First-principles data

When Heusler YAu2In [Fm-3m] is calculated with SevenNet-l3i5 (machine-learned potential), the lowest optical phonon at the zone centre (negative if imaginary) is 51.31 cm⁻¹. When SnZrCl6 (tin zirconium chloride) [R-3, rhombohedral] (+0.8% uniaxial strain along [0001]) is calculated with SOGGA, the lowest optical phonon at the zone centre (negative if imaginary) is 52.61 cm⁻¹. When Sn3SiGe4 [Cm] is calculated with PET-OMAD-S (machine-learned potential), the lowest optical phonon at the zone centre (negative if imaginary) is 28.54 cm⁻¹. When β-molybdenum monoboride is calculated with PBEsol, the lowest optical phonon at the zone centre (negative if imaginary) is 205.0 cm⁻¹. We ran PBEsol on ZnGa2SiAs4 [I-42m, tetragonal] (+2% biaxial strain in the (100) plane) and found that its lowest optical phonon at the zone centre (negative if imaginary) is 74.39 cm⁻¹. We ran PET-MAD-S 1.6 (machine-learned potential) on Sc4AgCu2Zn intermetallic [R-3m, rhombohedral] and found that its lowest optical phonon at the zone centre (negative if imaginary) is 76.81 cm⁻¹. We ran PBEsol on NaCa2SbO [P4/mmm] and found that its lowest optical phonon at the zone centre (negative if imaginary) is 121.6 cm⁻¹. When Cd6ZnTe7 (cadmium zinc telluride) [R3m, rhombohedral] is calculated with PET-OMat-S (machine-learned potential), the lowest optical phonon at the zone centre (negative if imaginary) is 16.61 cm⁻¹. We ran PET-MAD-S 1.6 (machine-learned potential) on Cs2RbPF6 [Fm-3m, cubic] (on the lattice of Cs2RbAsF6) and found that its lowest optical phonon at the zone centre (negative if imaginary) is -174.0 cm⁻¹. We ran r2SCAN on Li2YO6I [R-3, rhombohedral] (at 8 GPa) and found that its lowest optical phonon at the zone centre (negative if imaginary) is 168.6 cm⁻¹, its mean electronic relative permittivity is 3.410, its long-wavelength refractive index (mean over directions) is 1.847 and its birefringence (extraordinary less ordinary index) is 0.026. We ran optPBE-vdW on PdGeS4 [P2/m, monoclinic] (at 4 GPa) and found that its lowest optical phonon at the zone centre (negative if imaginary) is 119.8 cm⁻¹. We ran LDA on stannite-type Cu2HgSiTe4 (+1.6% uniaxial strain along [100]) (remark: doubtful: differences from other cells or methods may come from unequal k-meshes, smearings or other settings) and found that its lowest optical phonon at the zone centre (negative if imaginary) is 37.92 cm⁻¹. We ran PBEsol on Sn5SSe2Te2 [R3m] and found that its lowest optical phonon at the zone centre (negative if imaginary) is 15.12 cm⁻¹. We ran HSE06 on HfZr3CN3 [Pm-3m, cubic] and found that its lowest optical phonon at the zone centre (negative if imaginary) is 170.5 cm⁻¹. We ran PBEsol on L12 Pt3Ni [Pm-3m, cubic] (+2.25% shear strain between [110] and [001]) and found that its lowest optical phonon at the zone centre (negative if imaginary) is 119.8 cm⁻¹. When Hg3PtSn8 intermetallic [Pm-3m, cubic] is calculated with PBEsol, the lowest optical phonon at the zone centre (negative if imaginary) is 32.55 cm⁻¹.